Calculated properties

GaAlN2 (space group Pmmn) (+4.5% shear strain between [010] and [001]) was studied in LDA, where its theoretical minimum direct energy gap equals 2.015 eV. TiRu2AgAl2 (space group Cmmm) (on the lattice of TiRu2RhAl2) was studied in r2SCAN, where its electron-phonon resistivity at 300 K equals 18 μΩ-cm. GaBF4 (space group Pnma, no. 62) was studied in r2SCAN, where its Ga phonon band center equals 66 cm^-1, its B phonon band center equals 890 cm^-1 and its F phonon band center equals 327 cm^-1. Be2Zn4SSe5 (space group P3m1) was studied in HSE06, where its theoretical width of the largest electronic gap close to E_F equals 2.867 eV and its theoretical E_LUMO − E_HOMO equals 2.867 eV.